Compound, Space group, System, Theory, Result
CsScVBr6, P312, -, r2SCAN + spin-orbit coupling, V orbital moment for magnetization along the c axis -0.008 μB; V orbital moment for magnetization along [1 1̄ 0] -0.009 μB
magnesium tin nitride, No. 122, -, PET-OMat-S (machine-learned potential), B0 118 GPa
Ga₃Co₂Sc, No. 191, -, r2SCAN meta-GGA, magnetic moment per atom 0.08 μB per atom
AuRuLa₂, No. 38, -, r2SCAN meta-GGA, heat of formation -0.58 eV atom⁻¹
Bi₂ErO₄Cl, No. 123, O antisite on the Cl site (OCl), r2SCAN with HSE06 band edges, no-phonon line energy for electron trapping by the defect in charge state 0 1.49 eV; reorganization energy for electron capture by the q = 0 defect 1.05 eV
ordered Cd₀.₅Zn₀.₅Te, No. 156, -, DFT-LDA, heat of formation -0.09 eV atom⁻¹
PaIn₂RbBr₈, No. 10, -, r2SCAN+rVV10 shifted to the HSE06 gap, "n(0) 2.06; ion-clamped dielectric constant 4.23; n(589 nm) 1.98; double refraction at long wavelengths 0.174; birefringence at 589 nm 0.299; E_onset (direct absorption, α = 1/μm) 1.90 eV"
IrGeAs, No. 14, -, HSE06 hybrid DFT, theoretical band-gap energy 0.26 eV
niobium diphosphide, No. 12, +2.4% strain applied along the [010] axis, DFT (PBEsol), strain energy 6.611 meV per atom; uniaxial stress σ (positive in tension) 5.486 GPa
Gd₄NS₃Cl₃, No. 186, -, r2SCAN meta-GGA, energy above hull (E_hull) 0.0 meV per atom; E_coh 5.45 eV atom⁻¹; theoretical density 5.80 g cm⁻³
ordered NiGa₀.₂₅Al₀.₇₅, No. 229, -, r2SCAN meta-GGA, heat of formation -0.59 eV atom⁻¹
Cu₂Tl₂NaF₆, No. 12, -, r2SCAN meta-GGA, density of states at the Fermi level with spin-orbit coupling 0.90 per eV per atom